crystal	space group	system	method	remark	result
V$_{3}$C$_{2}$H	#166	-	PBEsol	-	shear modulus 168 GPa; Young's modulus 417 GPa
melilite-type MgEu$_{2}$Si$_{2}$O$_{7}$	-	temperature: 600 K	r2SCAN	-	lattice thermal conductivity along the a axis within a single 100 nm grain 1.4 W/mK; intragrain lattice thermal conductivity along b for a grain size of 100 nm 1.4 W/mK; lattice thermal conductivity along the c axis within a single 100 nm grain 0.78 W/mK
Sr2AgInAs2H2	P-4m2	-	HSE06	with a line 92% as strong at 747 cm⁻¹	position of the strongest IR peak (HSE06) 813 1/cm
cubic HfO$_{2}$(111)/trigonal La$_{2}$O$_{3}$(0001)	-	-	r2SCAN+rVV10 with HSE06 band edges	-	valence band offset of HfO$_{2}$ with respect to La$_{2}$O$_{3}$ -1.34 eV; conduction band offset of HfO$_{2}$ with respect to La$_{2}$O$_{3}$ -1.19 eV
InAsO$_{3}$	#160	-	derived from a search for surface states (r2SCAN)	may differ on a face or cut of like energy; a learned potential puts a cut that couldn't be used 0.08 J/m² lower	surface-to-bulk band gap ratio (semilocal DFT) 91 %
Hf6GaSn2	P-62m	-	r2SCAN	-	elastic stiffness C11 227 GPa; elastic stiffness C12 80.0 GPa; elastic stiffness C13 88.7 GPa; elastic stiffness C33 164 GPa; elastic stiffness C44 84.3 GPa
Ni$_{7}$CoSi$_{8}$	#2	neutral V$_{Co}$, under cobalt-rich conditions	r2SCAN	-	defect formation energy (no ionic relaxation) 2.26 eV; net magnetic moment change Δμ 0.0 μB
MoTi3NiSi7	Pmm2	-	PET-OMat-S (machine-learned potential)	-	formation energy per atom -0.17 eV/atom
amorphous TiO2	-	interstitial Co, mean over sites	HSE06	this method failed its lab check; a learned potential made the glass	trap level E$_{t}$ − E$_{v}$ (+3/+2) 1.41 eV; trap depth E$_{c}$ − E$_{t}$ (+3/+2) 2.83 eV; trap level E$_{t}$ − E$_{v}$ (+2/+1) 3.55 eV; trap depth E$_{c}$ − E$_{t}$ (+2/+1) 0.70 eV
C5H5NICl	P-1	-	r2SCAN+rVV10	-	NN H–N separation 1.04 Å; NN C–H separation 1.08 Å; C–C nearest-neighbor distance 1.38 Å; NN C–Cl separation 1.72 Å; NN H–I separation 2.51 Å
CdZnGe2As4	I-4	at 300 K	r2SCAN	-	lattice contribution to the thermal conductivity 10 W/mK; isotopically pure lattice thermal conductivity 10 W/mK; κ$_{lat}$ (grain size 100 nm) 4.1 W/mK; lattice thermal diffusivity 6.3 mm²/s; constant-volume heat capacity 1.63 MJ/(m³ K); heat-capacity-weighted relative anharmonic linewidth (% of phonon frequency) 1.0
Mg5Sn3	Cmmm	-	r2SCAN	-	Fermi-level density of states 0.31 per eV per atom